Computed values

crystal; symmetry; functional; remark; result
Ba3OTe2; Pnma, orthorhombic; r2SCAN; -; "unit-cell volume 892.1 Å³; number of formula units Z 4"
TaVN2 (tantalum vanadium nitride); P3m1, trigonal; PBEsol; -; unit cell volume (12 atoms) 134.3 Å³
Sr4PoS3; Pm-3m, cubic; optB88-vdW; -; cell volume (Z = 1) 247.4 Å³
BaAl2Ge2; Pnma; r2SCAN; -; volume of the unit cell (20 atoms) 482.2 Å³
Mo7Ge; Pm-3; MACE-MPA-0 (machine-learned potential); -; volume of the unit cell (8 atoms) 123.8 Å³
Na2LiAlF6; P21/c; PBE; -; "unit cell volume (Z = 2) 220.4 Å³; volume per atom 11.02 Å³"
K-Au compound KAu; P-6m2, hexagonal; PBEsol; -; "volume of the unit cell 71.01 Å³; number of formula units Z 1"
Cu6Pt5Pd2NiCo2; P1, triclinic; r2SCAN; -; "unit cell volume 210.8 Å³; number of atoms in the cell 16"
Cs-Au-Bi compound Cs2AuBi; Cmcm, orthorhombic; PBEsol+D3; -; "unit-cell volume 629.2 Å³; number of atoms in the cell 16"
ScCsSe2; R-3m; SCAN+rVV10; -; "volume of the conventional unit cell (hexagonal axes) 347.1 Å³; number of atoms in the cell 12"
GaAl2Sb3 (gallium aluminum antimonide); P3m1, trigonal; PBE+D3(BJ); -; "cell volume V 173.6 Å³; number of formula units Z 1"
CaB2 (calcium boride); P6/mmm, hexagonal; r2SCAN+rVV10; -; "volume of the conventional unit cell 36.36 Å³; number of formula units Z 1; volume per atom 12.12 Å³"
AlTaO4 (aluminum tantalum oxide); I41md, tetragonal; r2SCAN+D3(BJ); -; conventional cell volume (24 atoms) 245.7 Å³
La3Pd4In2; C2/m; r2SCAN; -; "volume of the unit cell 429.3 Å³; number of formula units Z 2"
SnSi7 (tin silicide); Pm, monoclinic; PET-OMat-S (machine-learned potential); -; "unit cell volume (8 atoms) 176.5 Å³; volume per atom 22.06 Å³"
Ge2Si; P3m1, trigonal; r2SCAN; -; unit cell volume (6 atoms) 130.7 Å³
TiRhCo4; F-43m; r2SCAN; doubtful; conventional cell volume (24 atoms) 291.7 Å³
Li3InF6; Fm-3m; r2SCAN; -; "volume of the conventional unit cell 501.7 Å³; number of atoms in the cell 40"
InPS; C2/m; optB88-vdW; -; "cell volume V (Z = 4) 312.6 Å³; volume per atom 26.05 Å³"
Hg3Cu6As4S12; R3, rhombohedral; PET-MAD-S 1.6+D3(BJ) (machine-learned potential); -; unit cell volume (hexagonal axes, 75 atoms) 1503 Å³
Cd(OH)2·H2O; Cm, monoclinic; r2SCAN+D4; -; "unit cell volume 140.5 Å³; number of atoms in the cell 16; volume per atom 8.780 Å³"
CdAsI; P21/m, monoclinic; LDA; -; unit-cell volume (Z = 2) 185.5 Å³
Sn2LaTaO6 (tin lanthanum tantalum oxide); C2/m, monoclinic; MACE-MPA-0 (machine-learned potential); -; unit cell volume (Z = 2) 317.9 Å³
Au-Cu compound AuCu; Pmmn, orthorhombic; PET-OMAD-S (machine-learned potential); -; "cell volume V 57.19 Å³; number of formula units Z 2; volume per atom 14.30 Å³"